First-principles data

| crystal | symmetry | system | functional | Sommerfeld constant [mJ/(mol K²)] | experiment |
|---|---|---|---|---|---|
| Sc3PdNi2 | P4/mmm | - | PBEsol+DMFT | 9.870 | - |
| Pd | - | - | PBEsol+DMFT | 6.923 | Sommerfeld coefficient = 9.42 mJ/(mol K²) (low-temperature calorimetry) |
| Pd2In2Sn | P-3m1 | - | PBEsol+DMFT | 3.005 | - |
| Cr2MoCo5 | Cmmm | - | PBEsol+DMFT | 37.520 | - |
| LiPt₄Ni₂Pd₂ | Imm2 | - | PBEsol+DMFT | 41.544 | - |
| Ni₂AuZn | P4/mmm | external pressure of 7.5 GPa | PBEsol+DMFT | 20.904 | - |
| CoInAl₂ | Cmcm | - | PBEsol+DMFT | 4.700 | - |
| χ-WCo₃ | - | - | PBEsol+DMFT | 19.044 | - |
| NiAu₃In | I4mm | - | PBEsol+DMFT | 9.900 | - |
| CoIn₄ | Pm-3m | - | PBEsol+DMFT | 6.030 | - |
| NbO | Pm-3m | external pressure of 5 GPa | PBEsol+DMFT | 2.542 | NbO (ordered defect NaCl, Pm-3m) at ambient pressure: Sommerfeld coefficient = 2.48 mJ/(mol K²) |
| Nb₂WGe₂ | P4/mbm | - | PBEsol+DMFT | 7.645 | - |